According to GGA-PBEsol, cubic Laves phase Pt₂Y has a unit cell volume of 438.0 Å³, a number of atoms in the cell of 24 and a volume per atom of 18.25 Å³.

According to GGA-PBEsol, ordered AlP₀.₅As₀.₂₅Sb₀.₂₅ (Cm) has a conventional cell volume of 367.7 Å³ and a number of atoms in the cell of 16.

At the MS2 level, YB4 (P4/mbm) shows a unit cell volume of 200.6 Å³, a number of formula units Z of 4 and a volume per atom of 10.03 Å³.

At the GGA-PBEsol level, Ho₄Ba₃O₉ (R3) shows a unit cell volume (hexagonal axes) of 790.1 Å³ and a number of formula units Z of 3.

At the GGA-PBEsol level, ZnMgSSe (P3m1) shows a volume of the unit cell of 179.9 Å³, a number of formula units Z of 2 and a volume per atom of 22.48 Å³.

According to r²SCAN, LuLa₅O₉ (P3m1) has a volume of the conventional unit cell of 237.9 Å³ and a number of atoms in the cell of 15.

According to rMS-RPBEl, Ti4Mg3 (P6/mmm) has a volume of the unit cell of 134.3 Å³ and a number of formula units Z of 1.

According to PET-OMat-S (machine-learned potential), SrNbF6 (Fm-3m) has a conventional cell volume of 702.6 Å³, a number of formula units Z of 4 and a volume per atom of 21.96 Å³.

According to GGA-PBEsol, Mg5Au (P4/mmm) has a unit cell volume (Z = 1) of 125.6 Å³.

At the mBEEF level, Mn₂VNb (Fm3̄m) shows a cell volume of 206.5 Å³ and a number of atoms in the cell of 16.

At the r²SCAN level, AlPrSi (I4₁md) shows a unit-cell volume of 265.4 Å³ and a number of atoms in the cell of 12.

According to GGA-PBEsol, AlScSi₂ (P3̄m1) has a volume of the conventional unit cell (8 atoms) of 139.4 Å³.

According to LDA, PbSbO₂I (Cmcm) has a unit-cell volume (Z = 4) of 412.7 Å³ and a volume per atom of 20.63 Å³.

According to GGA-PBEsol, β-chromium heminitride (P3̄1m) has a unit cell volume of 84.05 Å³ and a number of formula units Z of 3.

According to MS-PBEl, D019 InTi₃ (P6₃/mmc) has a conventional cell volume (Z = 2) of 144.6 Å³.

At the r²SCAN level, YbCaO₂ (R3̄m) shows a volume of the unit cell (hexagonal axes) of 164.6 Å³ and a number of atoms in the cell of 12.

According to GGA-PBEsol, Cd₄PdSr (F4̄3m) has a unit cell volume of 517.3 Å³, a number of formula units Z of 4 and a volume per atom of 21.55 Å³.

At the revPBE+D3 level, palladium monoselenide (PdSe) (P4₂/mbc) shows a volume of the conventional unit cell (Z = 24) of 933.1 Å³ and a volume per atom of 19.44 Å³.

According to GGA-PBEsol, V₂ZrHf₂S₁₀ (R3m) has a conventional cell volume (hexagonal axes) of 806.9 Å³ and a number of atoms in the cell of 45.

According to r2SCAN+rVV10, BaRbBr₃ (R3c) has a volume of the conventional unit cell (hexagonal axes) of 1306 Å³ and a number of formula units Z of 6.

According to SevenNet-0 (machine-learned potential), TiNi2Pd (P4/mmm) (remark: doubtful: it relaxed to a cell whose proportions differ from the given one's by over 8%) has a cell volume V (4 atoms) of 51.40 Å³.

According to vdW-DF-C09, Ba2RuTaO6 (Fm-3m) has a unit-cell volume of 525.8 Å³ and a number of atoms in the cell of 40.

According to BEEF-vdW, HP1-silicon(IV) sulfide (P2₁/c) has a unit cell volume (Z = 4) of 303.1 Å³.

At the r2SCAN+D3(BJ) level, BaAs (P6̄m2) shows a unit-cell volume (Z = 2) of 143.4 Å³ and a volume per atom of 35.84 Å³.